Calculated properties

According to r2SCAN meta-GGA, orthorhombic MgSiN$_2$ (space group Pna2$_1$) has a magnetic moment per formula unit of 0.00 μB.
According to vdW-DF2, B2 ZrCo (space group Pm$\bar{3}$m) (remark: in its own antiferromagnetic order) has a net moment per formula unit of 0.00 μB.
At the r2SCAN+rVV10 level, Pd3Tl3Bi4 (space group I-43d) shows a net moment per formula unit of 0.00 μB.
At the r2SCAN meta-GGA level, MgIrH$_4$ (space group P4/mmm) (remark: the magnetic order is undecided) shows a total magnetization per formula unit of 0.52 Bohr magnetons.
At the r2SCAN meta-GGA level, YbRh$_2$B$_2$C (space group I4/mmm) shows a magnetic moment per formula unit of 0.00 μB.
According to r2SCAN meta-GGA, MnPd$_5$S (space group P4/mmm) has a total moment μ$_{tot}$ of 0.00 μB per formula unit.
At the BEEF-vdW level, Cr$_2$O$_3$ (space group R$\bar{3}$c) (remark: in its own antiferromagnetic order) shows a net magnetic moment of 0.00 μB per formula unit.
At the DFT (PBE) level, YPdPb (space group P$\bar{6}$2m) shows a total spin moment of 0.00 μB/formula unit.
According to r2SCAN+rVV10, PrBr3 (space group P63/m) (remark: 4f moments left out) has a magnetic moment per formula unit of 0.00 μB.
At the r2SCAN meta-GGA level, Ti$_2$CrTc$_3$ (space group Cmmm) shows a total moment μ$_{tot}$ of 0.11 μB per formula unit.
According to DFT-LDA, L12 Pt$_3$Ni (remark: not the ground state) has a total magnetic moment of 1.28 μB per formula unit.
According to r2SCAN meta-GGA, La$_2$FeN$_2$ (space group I4/mmm) (remark: the magnetic order is undecided) has a total moment μ$_{tot}$ of 0.00 μB per formula unit.